First-principles data

Within r²SCAN+rVV10 with HSE06 band edges, Sb on Se's site in AsSe2 in C2 (site 4c at 0.03 0.28 0.93, in the growth that favours it most) is found to have a formation energy ΔE_f with the Fermi level at the center of the bandgap of 1.16 eV.
Within r²SCAN with HSE06 band edges, N on S's site in CdZn2S3 in Cc (site 4a at 0.11 0.42 0.37, in the growth that favours it most) (remark: further charges may be stable) is found to have a formation energy ΔE_f with the Fermi level at the center of the bandgap of 2.32 eV.
The scandium self-interstitial (Sc_i) in Sc2(CN2)3 in No. 167 (in equilibrium with the competing phases the host would decompose into) was studied in r²SCAN with HSE06 band edges (remark: further charges may be stable), where its formation energy ΔE_f with the Fermi level at the center of the bandgap equals 1.47 eV.
Within r²SCAN+rVV10 with HSE06 band edges, a missing silver atom (v_Ag) in AgP15 (silver phosphide) in No. 2 (in the growth environment that most promotes this defect) is found to have a formation energy ΔE_f with the Fermi level at the center of the bandgap of 0.45 eV.
Within r²SCAN with HSE06 band edges, Hf vacancy in orthorhombic-I HfO2 in Pbca (in the growth that favours it most) is found to have a formation energy ΔE_f with the Fermi level at the center of the bandgap of 2.36 eV.
Antisite indium on the silver sublattice (In_Ag) in chalcopyrite AgInS2 (in the growth environment that most promotes this defect) was studied in r²SCAN with HSE06 band edges (remark: further charges may be stable), where its formation energy ΔE_f with the Fermi level at the center of the bandgap equals 0.33 eV.
Within r²SCAN with HSE06 band edges, antisite zirconium on the barium sublattice (Zr_Ba) in Ba4Zr3O10 (barium zirconium oxide) in No. 139 (Wyckoff 4e, fractional coordinates (0, 0, 0.3), defect formation energy minimized over allowed chemical potentials) (remark: further charges may be stable) is found to have a formation energy ΔE_f with the Fermi level at the center of the bandgap of -0.65 eV.
Within r²SCAN+rVV10 with HSE06 band edges, carbon on the antimony site (C_Sb) in Li2Ba2SbAs in No. 187 (in the growth environment that most promotes this defect) is found to have a formation energy ΔE_f with the Fermi level at the center of the bandgap of 2.75 eV.